DFT results

We ran LDA on ScMgS<sub>2</sub> (R-3m) and found that its density of states within about 0.2 eV of the Fermi level is 0.446 states/eV per atom and its mean Fermi velocity is 4.379 10⁵ m/s.

When GaSb (I-4m2) is calculated with PBEsol, the density of states within about 0.2 eV of the Fermi level is 0.386 states/eV per atom and the mean Fermi velocity is 12.21 10⁵ m/s.

When MnCo (R-3m) is calculated with r²SCAN, the density of states within about 0.2 eV of the Fermi level is 1.548 states/eV per atom and the mean Fermi velocity is 2.656 10⁵ m/s.

When Ti<sub>2</sub>ZrN (Cmmm) is calculated with PBEsol, the density of states within about 0.2 eV of the Fermi level is 0.441 states/eV per atom, the mean Fermi velocity is 3.654 10⁵ m/s, the shear modulus (Hill average) is 91.32 GPa, the Young's modulus (Hill average) is 227.4 GPa, the Poisson's ratio (Hill average) is 0.245 and the longitudinal speed of sound in a polycrystal is 6.906 km/s.

We ran SG4 on PtTeSe (Pmn2<sub>1</sub>) and found that its density of states within about 0.2 eV of the Fermi level is 0.579 states/eV per atom.

When A15 Mo3Al (Pm-3n) (+1.5% biaxial strain in the (111) plane) is calculated with PBEsol (remark: doubtful: the average over energy may be far from the value at the Fermi level itself, and can even change the other way), the density of states within about 0.2 eV of the Fermi level is 0.454 states/eV per atom.

We ran r²SCAN on Zn<sub>2</sub>PdZr<sub>3</sub> (P4mm) and found that its density of states within about 0.2 eV of the Fermi level is 0.678 states/eV per atom, its Drude plasma energy (mean over directions) is 3.029 eV, its Drude plasma energy (in the basal plane) is 3.377 eV, its Drude plasma energy (along c) is 2.172 eV, its resistivity times mean free path, ρλ (mean over directions) is 18.48 10⁻¹⁶ Ω m² and its resistivity times mean free path, ρλ (in the basal plane) is 14.70 10⁻¹⁶ Ω m².

When AlB4N4P (R3m) is calculated with rev-vdW-DF2, the density of states within about 0.2 eV of the Fermi level is 0.022 states/eV per atom.

We ran HSE06 on Ni<sub>4</sub>La<sub>2</sub>Sb<sub>2</sub>CN (C2/m) (+1.5% uniaxial deformation along [010], cell otherwise fixed) and found that its density of states within about 0.2 eV of the Fermi level is 0.391 states/eV per atom, its energy relative to the unstrained cell is 2.214 meV/atom and its uniaxial stress, positive in tension is 2.841 GPa.

We ran AM05 on Pt<sub>3</sub>SrB (P4mm) (at the lattice parameters of CaPt<sub>3</sub>B) and found that its density of states within about 0.2 eV of the Fermi level is 0.342 states/eV per atom.

When the (111) surface of L12 ZrPt3 (Pm-3m) (6.9 Å film) is calculated with vdW-DF-cx, the density of states within about 0.2 eV of the Fermi level is 0.654 states/eV per atom.

When NiRuV (P-6m2) is calculated with PBEsol, the density of states within about 0.2 eV of the Fermi level is 0.998 states/eV per atom, the mean Fermi velocity is 2.850 10⁵ m/s, the shear modulus (Hill average) is 87.34 GPa, the Young's modulus (Hill average) is 235.8 GPa, the elastic constant C11 is 421.6 GPa and the elastic constant C12 is 159.6 GPa.

When TiAu2Al (P4/mmm) is calculated with r2SCAN-L, the density of states within about 0.2 eV of the Fermi level is 0.528 states/eV per atom, the mean Fermi velocity is 5.561 10⁵ m/s, the spin polarisation near the Fermi level is 17.23 % and the largest spin moment on one atom is 0.799 μB.

We ran PBEsol on Sn<sub>2</sub>CuLi<sub>2</sub>(101) surface (I4<sub>1</sub>/amd) (8.6 Å slab) and found that its density of states within about 0.2 eV of the Fermi level is 0.335 states/eV per atom.

We ran r²SCAN on RhV (Cmmm) (+0.8% [001] uniaxial strain) and found that its density of states within about 0.2 eV of the Fermi level is 0.580 states/eV per atom, its mean Fermi velocity is 3.077 10⁵ m/s, its energy relative to the unstrained cell is 0.799 meV/atom and its uniaxial stress, positive in tension is 2.511 GPa.

We ran r²SCAN on the (101) surface of Ru2Co2CuAl5 (P4/mmm) (11.6 Å film) and found that its density of states within about 0.2 eV of the Fermi level is 0.341 states/eV per atom and its largest spin moment on one atom is 1.865 μB.

We ran LDA on PbHg4S5 (I4/mmm) (at 1 GPa) and found that its density of states within about 0.2 eV of the Fermi level is 0.276 states/eV per atom.

We ran SOGGA on TiHf<sub>2</sub>Se<sub>6</sub> (C2/m) and found that its density of states within about 0.2 eV of the Fermi level is 0.140 states/eV per atom.

In experiments on unstrained Fe3Si (Cu2MnAl type, Fm-3m), the ordered moment is 2.15 μB (for Fe, Fe II site). When Fe3Si (Fm-3m) (-2.4% uniaxial strain along [001]) is calculated with LDA (VWN), the density of states within about 0.2 eV of the Fermi level is 0.942 states/eV per atom, the mean Fermi velocity is 2.155 10⁵ m/s, the spin polarisation near the Fermi level is 5.36 % and the largest spin moment on one atom is 2.482 μB.

When ZnSi (R-3m) (on the lattice of ZnAl) is calculated with BEEF-vdW, the density of states within about 0.2 eV of the Fermi level is 0.403 states/eV per atom, the Drude plasma energy (mean over directions) is 11.37 eV, the Drude plasma energy (in the basal plane) is 11.46 eV, the Drude plasma energy (along c) is 11.18 eV, the resistivity times mean free path, ρλ (mean over directions) is 5.524 10⁻¹⁶ Ω m² and the resistivity times mean free path, ρλ (in the basal plane) is 5.430 10⁻¹⁶ Ω m².

We ran HSE12s on CoPtNiSi6 (No. 156) and found that its density of states within about 0.2 eV of the Fermi level is 0.126 states/eV per atom.

When CrB-type VB (-2.4% [010] uniaxial strain) is calculated with PBEsol, the density of states within about 0.2 eV of the Fermi level is 0.289 states/eV per atom, the mean Fermi velocity is 3.959 10⁵ m/s, the energy relative to the unstrained cell is 10.94 meV/atom and the uniaxial stress, positive in tension is -16.84 GPa.

When Ag<sub>2</sub>AuPt (R-3m) (+1.2% [0001] uniaxial strain) is calculated with BEEF-vdW, the density of states within about 0.2 eV of the Fermi level is 0.346 states/eV per atom and the mean Fermi velocity is 9.606 10⁵ m/s.

We ran HSE06 on NbAuAl (I4mm) and found that its density of states within about 0.2 eV of the Fermi level is 0.449 states/eV per atom and its mean Fermi velocity is 4.723 10⁵ m/s.

When Pd<sub>6</sub>MgSr (P4/mmm) is calculated with PBEsol, the density of states within about 0.2 eV of the Fermi level is 0.930 states/eV per atom, the shear modulus (Hill average) is 35.07 GPa, the Young's modulus (Hill average) is 95.93 GPa, the elastic constant C11 is 146.2 GPa, the elastic constant C12 is 105.1 GPa and the elastic constant C13 is 110.2 GPa.

When ordered Pt<sub>4</sub>Sn<sub>0.5</sub>Ge<sub>0.5</sub> (C2/m) is calculated with WC, the density of states within about 0.2 eV of the Fermi level is 0.549 states/eV per atom.

We ran PBEsol on NiAs-type SnPt (-0.75% (0001) biaxial strain) and found that its density of states within about 0.2 eV of the Fermi level is 0.361 states/eV per atom, its mean Fermi velocity is 9.792 10⁵ m/s, its energy relative to the unstrained cell is 1.850 meV/atom and its mean in-plane stress, positive in tension is -2.084 GPa.

When Nb<sub>2</sub>Si<sub>3</sub>C<sub>5</sub> (I-4m2) is calculated with LDA, the density of states within about 0.2 eV of the Fermi level is 0.269 states/eV per atom.

When GaZrSi<sub>2</sub> (I4/mmm) is calculated with PBEsol, the density of states within about 0.2 eV of the Fermi level is 0.561 states/eV per atom, the mean Fermi velocity is 4.790 10⁵ m/s, the shear modulus (Hill average) is 31.22 GPa, the Young's modulus (Hill average) is 86.10 GPa, the elastic constant C11 is 141.0 GPa and the elastic constant C12 is 122.0 GPa.

When ordered InTe<sub>0.5</sub>Se<sub>0.5</sub>(11-20) surface (R-3m) (4.2 Å slab) is calculated with HSE06, the density of states within about 0.2 eV of the Fermi level is 0.280 states/eV per atom.

We ran vdW-DF2 on ReAg8 (I4/mmm) and found that its density of states within about 0.2 eV of the Fermi level is 0.622 states/eV per atom, its spin polarisation near the Fermi level is -40.18 % and its largest spin moment on one atom is 2.261 μB.

When ordered BaSn<sub>0.5</sub>Ge<sub>0.5</sub> (Amm2) (+2.25% (001) biaxial strain) is calculated with r²SCAN, the density of states within about 0.2 eV of the Fermi level is 0.271 states/eV per atom, the mean Fermi velocity is 3.371 10⁵ m/s, the energy relative to the unstrained cell is 7.228 meV/atom and the mean in-plane stress, positive in tension is 1.413 GPa.